Calculated properties

Crystal; Symmetry; Case; Functional; Remark; Result
CaSc2TiO6; R3; Ti on Sc's site, site 3a at 0 0 0.22; r2SCAN with HSE06 band edges; further charges may be stable; "(0/+) level relative to the valence band maximum 4.21 eV; (0/+) level's depth below the conduction band minimum 1.00 eV"
diamond (carbon); -; magnesium on a lattice site (Mg(C)); DD-RSH-CAM; -; "(0/+) level relative to the valence band maximum 1.64 eV; (0/+) level's depth below the conduction band minimum 3.93 eV; (-/0) level relative to the valence band maximum 2.34 eV; (-/0) level's depth below the conduction band minimum 3.23 eV; (2-/-) level relative to the valence band maximum 3.20 eV; (2-/-) level's depth below the conduction band minimum 2.37 eV"
melt-quenched amorphous In40O60; -; iron incorporated on the indium site (Fe(In)), site-averaged; HSE06; "this method failed its lab check; a learned potential made the glass; often metastable"; "(-/0) level relative to the valence band maximum 2.96 eV; (-/0) level's depth below the conduction band minimum -0.85 eV"
bismuth scandium oxide; R3c, rhombohedral; tin incorporated on the bismuth sublattice (Sn(Bi)); DD-RSH-CAM; -; "(-/+) level relative to the valence band maximum 2.91 eV; (-/+) level's depth below the conduction band minimum 1.97 eV"
Bi3InMo2O12 (bismuth indium molybdenum oxide); C2/c, monoclinic; vacancy on the oxygen sublattice (V(O)), frac. coords [0.1, 0.04, 0.72], Wyckoff symbol 8f; DD-RSH-CAM; further charges may be stable; (0/2+) level relative to the valence band maximum 3.75 eV
Li3TlTiS4 (lithium thallium titanium sulfide); P-43m, cubic; cobalt incorporated on the lithium sublattice (Co(Li)); HSE06; further charges may be stable; "(0/+) level relative to the valence band maximum 2.08 eV; (0/+) level's depth below the conduction band minimum 1.52 eV"
ZrO2; P42/nmc; interstitial Fe; r2SCAN with HSE06 band edges; further charges may be stable; "(0/+) level relative to the valence band maximum 4.83 eV; (0/+) level's depth below the conduction band minimum 0.88 eV"
Ga4TiO8 (gallium titanium oxide); C2/m, monoclinic; hydrogen interstitial (H(i)); HSE06; further charges may be stable; "(0/+) level relative to the valence band maximum 3.63 eV; (0/+) level's depth below the conduction band minimum 0.63 eV"
AgPS; Pnma, orthorhombic; hydrogen interstitial (H(i)); DD-RSH-CAM; further charges may be stable; "(-/+) level relative to the valence band maximum 0.65 eV; (-/+) level's depth below the conduction band minimum 0.34 eV"
MgAl2SiN4; I-42m, tetragonal; vacancy on the silicon sublattice (V(Si)); HSE06; -; "(2-/-) level relative to the valence band maximum 3.39 eV; (2-/-) level's depth below the conduction band minimum 1.10 eV; (3-/2-) level relative to the valence band maximum 3.86 eV; (3-/2-) level's depth below the conduction band minimum 0.63 eV"
InGaN2; Pmc21; N vacancy, site 2b at 0.5 0.36 0.14; r2SCAN with HSE06 band edges; further charges may be stable; "(0/+) level relative to the valence band maximum 1.57 eV; (0/+) level's depth below the conduction band minimum 0.01 eV"
melt-quenched amorphous Al42.86O42.86N14.29; -; oxygen antisite on the nitrogen site (O(N)), site-averaged; HSE06; "this method failed its lab check in oxides; a learned potential made the glass; the carrier often lies away from the defect"; "(0/+) level relative to the valence band maximum 4.40 eV; (0/+) level's depth below the conduction band minimum 0.17 eV; (-/0) level relative to the valence band maximum 3.92 eV; (-/0) level's depth below the conduction band minimum 0.65 eV; (-/+) level relative to the valence band maximum 4.16 eV; (-/+) level's depth below the conduction band minimum 0.41 eV"
AgSnO(AsO4); C2/c, monoclinic; manganese incorporated on the tin sublattice (Mn(Sn)); DD-RSH-CAM; further charges may be stable; "(-/0) level relative to the valence band maximum 0.79 eV; (-/0) level's depth below the conduction band minimum 3.17 eV"
defect chalcopyrite HgAl2Se4; I-4; Al on Hg's site; DD-RSH-CAM; further charges may be stable; "(0/+) level relative to the valence band maximum 2.88 eV; (0/+) level's depth below the conduction band minimum 0.02 eV"
BaIn2O4 (barium indium oxide); P2_1/c, monoclinic; hydrogen interstitial (H(i)); r2SCAN with HSE06 band edges; -; "(0/+) level relative to the valence band maximum 2.70 eV; (0/+) level's depth below the conduction band minimum 0.01 eV"
L-antimony(III) oxide fluoride; Pnma, orthorhombic; hydrogen interstitial (H(i)); DD-RSH-CAM; -; "(-/+) level relative to the valence band maximum 3.47 eV; (-/+) level's depth below the conduction band minimum 1.75 eV"
Mg4TiN4; P-1; interstitial N; r2SCAN with HSE06 band edges; further charges may be stable; "(-/0) level relative to the valence band maximum 1.93 eV; (-/0) level's depth below the conduction band minimum 0.86 eV; (3-/-) level relative to the valence band maximum 2.76 eV; (3-/-) level's depth below the conduction band minimum 0.03 eV"
melt-quenched amorphous As40Se60; -; electrons trapped by the film itself, site-averaged; HSE06; "this method missed its lab check; a learned potential made the glass"; "(-/0) level relative to the valence band maximum 1.41 eV; (-/0) level's depth below the conduction band minimum 0.50 eV; (2-/-) level relative to the valence band maximum 0.98 eV; (2-/-) level's depth below the conduction band minimum 0.92 eV; (2-/0) level relative to the valence band maximum 1.19 eV; (2-/0) level's depth below the conduction band minimum 0.71 eV"
NH4CsF2; Pnma, orthorhombic; interstitial cesium (Cs(i)); r2SCAN with HSE06 band edges; -; "(0/+) level relative to the valence band maximum 7.60 eV; (0/+) level's depth below the conduction band minimum 0.12 eV"
cubic scandium(III) fluoride; -; lithium interstitial (Li(i)); DD-RSH-CAM; further charges may be stable; "(0/+) level relative to the valence band maximum 12.00 eV; (0/+) level's depth below the conduction band minimum 2.09 eV"
Ag2Al2SeS3; C2; S vacancy, site 4c at 0.25 0.27 0.7; r2SCAN with HSE06 band edges; -; "(0/2+) level relative to the valence band maximum 0.90 eV; (0/2+) level's depth below the conduction band minimum 2.02 eV; (-/0) level relative to the valence band maximum 2.50 eV; (-/0) level's depth below the conduction band minimum 0.41 eV"
chalcopyrite InAlAs2; -; carbon incorporated on the arsenic sublattice (C(As)); HSE06; -; "(-/0) level relative to the valence band maximum 0.04 eV; (-/0) level's depth below the conduction band minimum 1.60 eV"
CaTi2O5 (calcium titanium oxide); Pbam, orthorhombic; hydrogen interstitial (H(i)); DD-RSH-CAM; -; "(0/+) level relative to the valence band maximum 4.57 eV; (-/0) level relative to the valence band maximum 4.84 eV; (-/0) level's depth below the conduction band minimum 0.69 eV"
GaAl3O6; R-3; O vacancy, site 18f at 0.0 0.31 0.13; HSE06; further charges may be stable; "(+/2+) level relative to the valence band maximum 3.61 eV; (+/2+) level's depth below the conduction band minimum 3.27 eV; (0/+) level relative to the valence band maximum 3.96 eV; (0/+) level's depth below the conduction band minimum 2.92 eV"
MgO; Fm-3m; interstitial Ti; HSE06; further charges may be stable; "(0/+) level relative to the valence band maximum 5.90 eV; (0/+) level's depth below the conduction band minimum 0.64 eV"
4H-carborundum; P6_3mc, hexagonal; carbon antisite on the silicon site neighboring a vacancy on the silicon sublattice (C(Si)–V(Si)); HSE06; "C_Si–v_Si(+1) can rearrange into a lower defect; C_Si–v_Si can rearrange into a lower defect"; "(0/+) level relative to the valence band maximum 0.40 eV; (0/+) level's depth below the conduction band minimum 2.74 eV"
sinoite (disilicon dinitride oxide); -; oxygen antisite on the nitrogen site neighboring the hydrogen interstitial (O(N)–H(i)); PBE0; the host may rearrange around O_N–H_i(-2); (2-/0) level relative to the valence band maximum 6.15 eV
Cu2In2Se3S; C2, monoclinic; fluorine incorporated on the sulfur sublattice (F(S)); r2SCAN with HSE06 band edges; -; "(0/+) level relative to the valence band maximum 0.87 eV; (0/+) level's depth below the conduction band minimum 0.01 eV"
hexagonal lanthanum sesquioxide; -; carbon incorporated on the oxygen sublattice (C(O)); r2SCAN; "the host may rearrange around C_O(+6); C_O(+6) may not be converged; the host may rearrange around C_O(+4)"; (4+/6+) level relative to the valence band maximum 1.47 eV
Cu2GaAlTe4; I-4; interstitial H; HSE06; -; "(-/+) level relative to the valence band maximum 0.57 eV; (-/+) level's depth below the conduction band minimum 1.02 eV"
NaInSnS4 (sodium indium tin sulfide); I-4, tetragonal; vacancy on the sulfur sublattice (V(S)); r2SCAN+rVV10 with HSE06 band edges; -; "(0/2+) level relative to the valence band maximum 1.15 eV; (0/2+) level's depth below the conduction band minimum 2.03 eV; (-/0) level relative to the valence band maximum 2.85 eV; (-/0) level's depth below the conduction band minimum 0.33 eV; (2-/-) level relative to the valence band maximum 2.94 eV; (2-/-) level's depth below the conduction band minimum 0.23 eV"
melt-quenched amorphous Hf33.33O66.67; -; carbon interstitial (C(i)), site-averaged; r2SCAN; "the same calculation in HSE06 failed its lab check; a learned potential made the glass"; "(3-/2-) level relative to the valence band maximum 3.57 eV; (4-/3-) level relative to the valence band maximum 2.87 eV; (2+/4+) level relative to the valence band maximum 2.04 eV; (0/2+) level relative to the valence band maximum 2.90 eV; (-/+) level relative to the valence band maximum 2.87 eV; (2-/0) level relative to the valence band maximum 2.78 eV"